Computed values

- Zr2HfN in No. 71: PET-MAD-S 1.6 (machine-learned potential) unit cell volume (8 atoms) 145.3 Å³
- Mg2Pd in I4/mcm: BEEF-vdW unit cell volume (Z = 4) 234.4 Å³, volume per atom 19.54 Å³
- Cs4HfTe4 in P-43m: PBE unit cell volume 473.6 Å³, number of atoms in the cell 9
- MgScNi4 in No. 216: rMS-RPBEl unit cell volume 316.8 Å³, number of formula units Z 4, volume per atom 13.20 Å³
- Ca4TlPb3 in No. 229: PBEsol unit cell volume (Z = 2) 462.2 Å³
- BaMgSeS in Pmm2: r2SCAN unit cell volume 218.0 Å³, number of formula units Z 2
- MgYAu2 in No. 194: PBEsol unit cell volume 164.4 Å³, number of formula units Z 2
- MgZrO3 in No. 99: SevenNet-0 (machine-learned potential) unit cell volume 73.50 Å³, number of atoms in the cell 5, volume per atom 14.70 Å³
- BaCdSeSO8 in No. 1: MACE-MPA-0 (machine-learned potential) unit cell volume (12 atoms) 178.3 Å³
- YW15C16 in Fmm2: r2SCAN unit cell volume (128 atoms) 1368 Å³
- NbW in No. 67: PBE unit cell volume (Z = 4) 135.6 Å³
- Ti8C5 in R-3m: PET-OMAD-S (machine-learned potential) unit cell volume (hexagonal axes, 39 atoms) 470.4 Å³
- InGa3P3As in No. 160: PBEsol unit cell volume (hexagonal axes) 528.8 Å³, number of formula units Z 3
- Mo4GaSiC2 in No. 187: r2SCAN unit cell volume (Z = 1) 104.4 Å³, volume per atom 13.05 Å³
- LaAl2CmO6 in No. 44: r2SCAN unit cell volume 215.0 Å³, number of atoms in the cell 20, volume per atom 10.75 Å³
- VAgAl2 in No. 123: r2SCAN unit cell volume (4 atoms) 60.55 Å³
- BeCO3 in No. 167: HSE06 unit cell volume (hexagonal axes, Z = 6) 213.3 Å³
- LaSc3O6 in No. 146: r2SCAN unit cell volume (hexagonal axes, 30 atoms) 383.7 Å³, volume per atom 12.79 Å³
- Li5PO in No. 123: MACE-MPA-0 (machine-learned potential) unit cell volume (7 atoms) 78.68 Å³, volume per atom 11.24 Å³
- TlBiTe2 in No. 166: r2SCAN unit cell volume (hexagonal axes) 428.2 Å³, number of formula units Z 3, volume per atom 35.68 Å³
- PdNiGeSi in Pm: MACE-MPA-0 (machine-learned potential) unit cell volume (8 atoms) 113.4 Å³
- Zr2Si in No. 189: r2SCAN unit cell volume (Z = 3) 178.5 Å³
- Ni2PdAsTe in P21/m: r2SCAN unit cell volume 168.2 Å³, number of formula units Z 2
- CuAuAs2Te2 in No. 9: r2SCAN unit cell volume (Z = 4) 605.0 Å³